{"formula": "AlGeTe3", "sg": "Cmc2_1, orthorhombic", "xc": "r²SCAN+rVV10", "states at the Fermi level per eV per atom of its element (Al 3p)": 0.054, "states at the Fermi level per eV per atom of its element (Ge 4s)": 0.34, "states at the Fermi level per eV per atom of its element (Ge 4p)": 0.082, "states at the Fermi level per eV per atom of its element (Te 5s)": 0.008, "states at the Fermi level per eV per atom of its element (Te 5p)": 0.60}
{"formula": "ordered Hf0.25Ti0.75N", "sg": "Pm-3m, cubic", "xc": "DFT-r2SCAN", "states at the Fermi level per eV per atom of its element (Hf 5d)": 0.28, "states at the Fermi level per eV per atom of its element (Ti 3d)": 0.83, "states at the Fermi level per eV per atom of its element (N 2p)": 0.10}
{"formula": "Ca2LaAu2", "sg": "Pmmn, orthorhombic", "xc": "DFT-r2SCAN", "states at the Fermi level per eV per atom of its element (Ca 3d)": 0.53, "states at the Fermi level per eV per atom of its element (La 5d)": 1.33, "states at the Fermi level per eV per atom of its element (La 4f)": 0.14, "states at the Fermi level per eV per atom of its element (Au 5d)": 0.055}
{"formula": "Ta5Nb4V", "sg": "P4/mmm, tetragonal", "xc": "DFT-r2SCAN", "states at the Fermi level per eV per atom of its element (Ta 5d)": 0.99, "states at the Fermi level per eV per atom of its element (Nb 4d)": 1.11, "states at the Fermi level per eV per atom of its element (V 3d)": 0.99}
{"formula": "MnGa", "sg": "C2/m, monoclinic", "xc": "DFT-r2SCAN", "states at the Fermi level per eV per atom of its element (Mn 3d)": 0.44, "states at the Fermi level per eV per atom of its element (Ga 4s)": 0.020, "states at the Fermi level per eV per atom of its element (Ga 4p)": 0.21}
{"formula": "V2MoMnB4", "sg": "Pmm2, orthorhombic", "xc": "DFT-r2SCAN", "states at the Fermi level per eV per atom of its element (V 3d)": 0.71, "states at the Fermi level per eV per atom of its element (Mo 4d)": 0.48, "states at the Fermi level per eV per atom of its element (Mn 3d)": 0.45, "states at the Fermi level per eV per atom of its element (B 2p)": 0.051}
{"formula": "Zr5Co4Ru", "sg": "P4/mmm, tetragonal", "xc": "DFT-r2SCAN", "states at the Fermi level per eV per atom of its element (Zr 4d)": 0.63, "states at the Fermi level per eV per atom of its element (Co 3d)": 0.20, "states at the Fermi level per eV per atom of its element (Ru 4d)": 0.28}
{"formula": "Y6FeTe2", "sg": "P-62m, hexagonal", "xc": "r²SCAN+rVV10", "states at the Fermi level per eV per atom of its element (Y 4d)": 1.01, "states at the Fermi level per eV per atom of its element (Fe 3d)": 0.52, "states at the Fermi level per eV per atom of its element (Te 5s)": 0.005, "states at the Fermi level per eV per atom of its element (Te 5p)": 0.050}
{"formula": "Ta8Al7", "sg": "P4_2/mnm, tetragonal", "xc": "DFT-r2SCAN", "states at the Fermi level per eV per atom of its element (Ta 5d)": 0.77, "states at the Fermi level per eV per atom of its element (Al 3p)": 0.21}
{"formula": "HfRh6Al5", "sg": "Cmmm", "xc": "DFT-r2SCAN", "states at the Fermi level per eV per atom of its element (Hf 5d)": 0.24, "states at the Fermi level per eV per atom of its element (Rh 4d)": 0.36, "states at the Fermi level per eV per atom of its element (Al 3p)": 0.17}
{"formula": "Sc5RuGa2", "sg": "Pbam, orthorhombic", "xc": "DFT-r2SCAN", "states at the Fermi level per eV per atom of its element (Sc 3d)": 0.64, "states at the Fermi level per eV per atom of its element (Ru 4d)": 0.24, "states at the Fermi level per eV per atom of its element (Ga 4s)": 0.014, "states at the Fermi level per eV per atom of its element (Ga 4p)": 0.48}
{"formula": "Sc4Co2Ga5", "sg": "P2/m, monoclinic", "xc": "DFT-r2SCAN", "states at the Fermi level per eV per atom of its element (Sc 3d)": 0.59, "states at the Fermi level per eV per atom of its element (Co 3d)": 0.47, "states at the Fermi level per eV per atom of its element (Ga 4s)": 0.029, "states at the Fermi level per eV per atom of its element (Ga 4p)": 0.35}
{"formula": "UTaB4", "sg": "P6/mmm, hexagonal", "xc": "DFT-r2SCAN", "states at the Fermi level per eV per atom of its element (U 6d)": 0.24, "states at the Fermi level per eV per atom of its element (U 5f)": 1.28, "states at the Fermi level per eV per atom of its element (Ta 5d)": 0.34, "states at the Fermi level per eV per atom of its element (B 2p)": 0.050}
{"formula": "WMo3B4", "sg": "Imm2", "xc": "DFT-r2SCAN", "states at the Fermi level per eV per atom of its element (W 5d)": 0.42, "states at the Fermi level per eV per atom of its element (Mo 4d)": 0.55, "states at the Fermi level per eV per atom of its element (B 2p)": 0.079}
{"formula": "Sr4N2F5", "sg": "Immm", "xc": "DFT-r2SCAN", "states at the Fermi level per eV per atom of its element (Sr 4d)": 0.13, "states at the Fermi level per eV per atom of its element (N 2p)": 0.52, "states at the Fermi level per eV per atom of its element (F 2p)": 0.009}
{"formula": "Cr2MnAuN", "sg": "Pmm2, orthorhombic", "xc": "DFT-r2SCAN", "states at the Fermi level per eV per atom of its element (Cr 3d)": 0.30, "states at the Fermi level per eV per atom of its element (Mn 3d)": 0.23, "states at the Fermi level per eV per atom of its element (Au 5d)": 0.048, "states at the Fermi level per eV per atom of its element (N 2p)": 0.043}
{"formula": "Y3ZrZn2", "sg": "P4/mmm, tetragonal", "xc": "DFT-r2SCAN", "states at the Fermi level per eV per atom of its element (Y 4d)": 1.04, "states at the Fermi level per eV per atom of its element (Zr 4d)": 0.93, "states at the Fermi level per eV per atom of its element (Zn 3d)": 0.019}
{"formula": "ReTc2N", "sg": "P-6m2, hexagonal", "xc": "DFT-r2SCAN", "states at the Fermi level per eV per atom of its element (Re 5d)": 0.41, "states at the Fermi level per eV per atom of its element (Tc 4d)": 0.61, "states at the Fermi level per eV per atom of its element (N 2p)": 0.11}
{"formula": "Y2MgP", "sg": "R-3m", "xc": "r²SCAN+rVV10", "states at the Fermi level per eV per atom of its element (Y 4d)": 0.93, "states at the Fermi level per eV per atom of its element (P 3p)": 0.044}
{"formula": "YSn3", "sg": "Cmcm", "xc": "DFT-r2SCAN", "states at the Fermi level per eV per atom of its element (Y 4d)": 0.43, "states at the Fermi level per eV per atom of its element (Sn 5s)": 0.028, "states at the Fermi level per eV per atom of its element (Sn 5p)": 0.26}
{"formula": "Na6BaHg2", "sg": "P4/mmm, tetragonal", "xc": "DFT-r2SCAN", "states at the Fermi level per eV per atom of its element (Ba 5d)": 1.23, "states at the Fermi level per eV per atom of its element (Hg 5d)": 0.010}
{"formula": "Ba2IrPtGe", "sg": "P4/nmm", "xc": "DFT-r2SCAN", "states at the Fermi level per eV per atom of its element (Ba 5d)": 0.39, "states at the Fermi level per eV per atom of its element (Ir 5d)": 0.19, "states at the Fermi level per eV per atom of its element (Pt 5d)": 0.040, "states at the Fermi level per eV per atom of its element (Ge 4s)": 0.010, "states at the Fermi level per eV per atom of its element (Ge 4p)": 0.16}
{"formula": "ScMoMn", "sg": "Imma, orthorhombic", "xc": "DFT-r2SCAN", "states at the Fermi level per eV per atom of its element (Sc 3d)": 0.64, "states at the Fermi level per eV per atom of its element (Mo 4d)": 0.60, "states at the Fermi level per eV per atom of its element (Mn 3d)": 0.58}
{"formula": "Sc4MgRh3", "sg": "P4/mmm", "xc": "DFT-r2SCAN", "states at the Fermi level per eV per atom of its element (Sc 3d)": 0.67, "states at the Fermi level per eV per atom of its element (Rh 4d)": 0.43}